DFT results

- InGeP in Cm: AM05 computed bandgap 0.0 eV
- cristobalite-like boron phosphate: DD-r2SCANH computed bandgap 12.1 eV
- barium hexafluorotitanate (11-20) in R-3m, 11.1 Å slab: HSE06 hybrid DFT computed bandgap 6.6 eV
- ordered ScTe<sub>0.5</sub>S<sub>0.5</sub> in P6<sub>3</sub>/mmc, -3.6% biaxial strain parallel to (0001): HSE06 hybrid DFT computed bandgap 0.0 eV
- ordered ZnSe<sub>0.5</sub>S<sub>0.5</sub> in P3m1: r2SCAN meta-GGA computed bandgap 2.1 eV
- CdZnAsCl in R3m: HSE06 hybrid DFT computed bandgap 0.2 eV
- C<sub>8</sub>H<sub>12</sub>ClNO<sub>2</sub> in Cc: HSE06 hybrid DFT computed bandgap 4.1 eV
- C1 N1 Nb1 Zr1 in Pmma, (001) in-plane biaxial strain of +1%, no out-of-plane cell relaxation: DFT-LDA computed bandgap 0.0 eV
- C20H14Br4N6O6 in P-1: r2SCAN+rVV10 computed bandgap 1.8 eV
- Tm5Y11O24 in P1: DD-r2SCANH (remark: 4f levels left out) computed bandgap 6.8 eV
- Co1 Ni1 Si4 Tc2 Th2 in Ibam: r2SCAN meta-GGA computed bandgap 0.0 eV
- Cu3 S3 V1 in R3c: r2SCAN+rVV10 computed bandgap 0.0 eV
- F6 Ga1 Na1 Rb1 Tl1 in F-43m: r2SCAN meta-GGA computed bandgap 5.8 eV
- As2 O7 Sn1 in P2<sub>1</sub>/c: HSE06 hybrid DFT computed bandgap 4.8 eV
- Li1 N4 Pu2 Sr1 in Cmcm: r2SCAN meta-GGA computed bandgap 0.0 eV
- X1-erbium monosilicate: HSE06 hybrid DFT (remark: 4f levels left out) computed bandgap 6.5 eV
- C5H5I3GaN in P21/c, on the lattice of C5H5Br3GaN: DD-RSH-CAM computed bandgap 4.7 eV
- tantala in Pmmn, uniaxial strain ε = +0.5% along [100]: HSE06 hybrid DFT computed bandgap 3.6 eV; vs measured: unstrained Ta2O5 (phase not stated): band gap = 3.9 eV
- Gd2 In1 Ni2 in P4/mbm: HSE06 hybrid DFT computed bandgap 0.0 eV
- bromine trifluoride in Cmc2<sub>1</sub>: HSE06+D3(BJ) computed bandgap 4.3 eV
- Ga1 N1 O1 Zn1 in P3m1: HSEsol computed bandgap 2.7 eV
- Be2 Cd3 Te5 in I-4m2: HSE06 hybrid DFT computed bandgap 2.2 eV
- Cd2SnBr6 in C2/m: HSE06 hybrid DFT computed bandgap 3.0 eV
- Ca1 O6 Pd2 Sr1 in Amm2: DFT-LDA computed bandgap 0.6 eV
- Li2BaZrF8 in I-4: HSE06 hybrid DFT computed bandgap 8.3 eV
- Br5 Cl1 Cs6 in C2/m: HSE06 hybrid DFT computed bandgap 5.6 eV
- Be1 Br4 Tl2 in P2<sub>1</sub>/m: HSE06 hybrid DFT computed bandgap 4.1 eV
- Fe3 Hf4 Ru1 in P4/mmm: r2SCAN meta-GGA computed bandgap 0.0 eV
- Zr2Ru3PtSi2Ge in Amm2: HSE06 hybrid DFT computed bandgap 0.0 eV
- Cl1 K3 Te1 in P2<sub>1</sub>/m: QSGW computed bandgap 4.2 eV
- Ag3 Ir7 S12 in C2/m: HSE06 hybrid DFT computed bandgap 1.7 eV
- La1 Zn4 (100) in Cmcm, 12.5 Å slab: HISS computed bandgap 0.0 eV